Calculated properties

tetragonal CaFe2PAs (I4mm) was studied in PBEsol, where its unit cell volume equals 148.4 Å³ and its number of formula units Z equals 2. Within r2SCAN, Al4SiC4 (I4/m) is found to have a unit cell volume of 208.3 Å³ and a number of atoms in the cell of 18. LiMgVF7 (Imma) was studied in r2SCAN+U, where its unit cell volume equals 533.6 Å³ and its number of formula units Z equals 4. rhombohedral In3Al2N2As3 (R3m) was studied in PBEsol, where its unit cell volume (hexagonal axes, Z = 3) equals 614.2 Å³ and its volume per atom equals 20.47 Å³. Within PBEsol, PdCu4Sn (F-43m) is found to have a unit cell volume of 325.0 Å³ and a number of atoms in the cell of 24. Within r2SCAN, rhombohedral NiSc7Cl12 (R-3) is found to have a unit cell volume (hexagonal axes, Z = 3) of 1384 Å³. Within r2SCAN, Heusler TiNi2Al is found to have a unit cell volume (Z = 4) of 199.9 Å³. Within PBEsol, orthorhombic MnFePd2Ni4 (Pmm2) is found to have a unit cell volume of 95.44 Å³ and a number of atoms in the cell of 8. Within PBEsol, ScPdSi (P63/mmc) is found to have a unit cell volume of 96.23 Å³, a number of formula units Z of 2 and a volume per atom of 16.04 Å³. Within PBEsol, triclinic K3Co2TaN4 (P-1) is found to have a unit cell volume (Z = 2) of 380.0 Å³. orthorhombic LaPt2Ge (Pnma) was studied in PBEsol, where its unit cell volume equals 309.9 Å³ and its number of atoms in the cell equals 16. Within HSE06, trigonal FeCo9Ni2 (P3m1) is found to have a unit cell volume of 143.0 Å³ and a number of atoms in the cell of 12.